Computed values

* quartz (silicon(IV) oxide) [P3₂21, #154]: MACE-MPA-0 (machine-learned potential) unit-cell volume 120.4 Å³, number of formula units Z 3, volume per atom 13.37 Å³
* titanium tin oxide TiSn₃O₈ [Immm, #71]: HSE06 hybrid DFT volume of the conventional unit cell (Z = 2) 278.4 Å³, volume per atom 11.60 Å³
* Hf4ZnPN2 [P-6m2]: r2SCAN meta-GGA conventional cell volume 120.5 Å³, number of formula units Z 1, volume per atom 15.06 Å³
* aluminum orthoarsenate [P4̄2₁m, #113]: r2SCAN meta-GGA volume of the unit cell (Z = 2) 107.4 Å³, volume per atom 8.950 Å³
* Ni3PdAl4 [R3]: DFT (PBEsol) unit cell volume (hexagonal axes) 302.7 Å³, number of formula units Z 3
* lithium copper iodide Li₂CuI₃ [P3̄m1, #164]: DFT (PBEsol) cell volume V (6 atoms) 146.1 Å³
* lithium nickel hydride LiNi₂H₃ [P3₁12, #151]: r2SCAN meta-GGA cell volume V (18 atoms) 114.8 Å³
* ordered Ta₀.₅Nb₀.₅Ru [P4/mmm, #123]: DFT (PBE) cell volume (4 atoms) 64.38 Å³